Within r²SCAN, GaBAs2 [R3m] is found to have a theoretical E_g (direct) of 0.606 eV.
Within r²SCAN, Cs2Tl2V2O7 [P-3m1] is found to have a hole effective mass in the heaviest direction of 1.66 mₑ, a splitting between the top two valence bands at the VBM of 0.76 eV, a minimum CB to CB+1 separation ΔE_min around the CBM of 0.00 eV and a minimum splitting between the top two valence bands near the VBM of 0.67 eV.
Within r²SCANh, delafossite CuAlO2 [R-3m] is found to have a theoretical direct band gap of 3.67 eV and a crystal density of 5.17 g cm⁻³. Measurements on CuAlO2 (R-3m) find a density of 5.104 g/cm³ (rhombohedral, X-ray).
dwornikite (NiSO4·H2O) was studied in r²SCAN+rVV10, where its crystal density equals 3.43 g cm⁻³, its energy relative to competing phases equals -42 meV/atom and its cohesive energy per atom equals 4.36 eV atom⁻¹. In the lab, it shows a density of 3.357 g/cm³ (monoclinic, 293 K, X-ray density, powder X-ray diffraction).
Within r²SCAN+rVV10, Ti2O3F [Pnnm] is found to have a minimum ħω_p over polarizations of 1.16 eV, a planar-surface α_s of 63 %, a Q_LSP (−ε′/ε″) at 633 nm of 1.01, a 633 nm reflectivity of 43 % and a reflectance contrast between polarisations at 633 nm of 66 points.
Bi2BrCl5 [P1] was studied in GGA-PBE, where its heat of formation equals -1.00 eV atom⁻¹.
Within LDA, AlB2N3 [R32] (at 0.5 GPa) is found to have a theoretical E_g (direct) of 2.125 eV.
Within r²SCAN+rVV10 with independent particles and HSE06's gap, Cs2Te3 [Cmc21] is found to have an ε_∞ (IPA) of 7.51, a variation of the optical absorption onset with polarisation of 0.38 eV, a maximum theoretical power conversion efficiency (PCE) of a solar absorber layer 500 nm thick of 29.3 % and an abs. coeff. (589 nm) of 22.84 per μm.
Within GGA-PBEsol, cubic Laves phase Au2Bi (at 2 GPa) is found to have a bulk modulus K of 134 GPa.
TaRuGe [P4/nmm] was studied in PET-MAD-S 1.6 (machine-learned potential), where its bulk modulus K equals 179 GPa.
Within PET-OMAD-S (machine-learned potential), RbLaO2 [R-3m] is found to have a bulk modulus K of 89 GPa.
ZnCr2Se4 [Fd-3m] was studied in HSE, where its theoretical direct band gap equals 1.32 eV. When it is measured, the optical gap is 1.28 eV (spinel, absorption edge).
Zr2FeNiSb2 [I-42d] (gap: HSE06, wavelength: 589, thickness: 500) was studied in r²SCAN+rVV10, where its theoretical Kane parameter E_p for the transition across the lowest direct bandgap equals 0.00 eV.
Hf2Zr2In [P21/m] was studied in r²SCAN, where its crystal density equals 9.71 g cm⁻³, its energy relative to competing phases equals 45 meV/atom, its cohesive energy per atom equals 5.46 eV atom⁻¹ and its D(E_F) equals 0.91 per eV per atom.
delta′-niobium nitride [P63/mmc] was studied in r²SCAN, where its D(E) averaged from about 0.2 eV below to about 0.2 eV above E_F equals 0.174 states/eV per atom and its average electron speed at the Fermi level equals 4.596 10⁵ m/s.
NiPd [Pm-3m] was studied in LAK, where its theoretical bandgap energy equals 0.00 eV.
Within GGA-PBEsol, GaB3P4 [P-43m] is found to have a volume per atom of 13.5 Å³/atom.
CsLaZr2O6 [Amm2] was studied in r²SCAN, where its theoretical bandgap energy equals 3.54 eV.
Cs3ZnICl4 [I4/mcm] was studied in r²SCAN+rVV10, where its crystal density equals 3.69 g cm⁻³, its energy relative to competing phases equals 30 meV/atom and its cohesive energy per atom equals 3.15 eV atom⁻¹.
Within r²SCAN, LaY2Al2 [Cmmm] is found to have a crystal density of 4.45 g cm⁻³ and a cohesive energy per atom of 4.18 eV atom⁻¹.
Within r²SCAN, Si2CGe(11-20) [R3m] (6.9 Å film) is found to have a total density of states (TDOS) at E_F of 0.237 states/eV per atom.
Within GGA-PBEsol, La2PI [R-3m] is found to have an ω_log of 10.8 meV and a λ_ep⟨(ħω)²⟩ of 56 meV².
Within PBE+D3(BJ), a sheet of HfS2 [P63/mmc] (1 layer) is found to have a cleavage energy E_cl of 0.38 J/m².
Within r²SCAN, SrLuScO4 [Cmc21] is found to have a hole effective mass in the heaviest direction of 9.09 mₑ, a splitting between the top two valence bands at the VBM of 0.14 eV, a minimum CB to CB+1 separation ΔE_min around the CBM of 0.23 eV, a minimum splitting between the top two valence bands near the VBM of 0.06 eV, an energy separation between the CBM and the opposite-spin conduction band edge of 0.00 eV and a depth of the highest opposite-spin valence state below the valence band maximum of 0.00 eV.